Computed values

Ba3Y2WO9 [P-3m1] by DFT-r2SCAN -> density 6.54 g/cm³, energy above competing phases -19 meV/atom, cohesive energy 6.46 eV/atom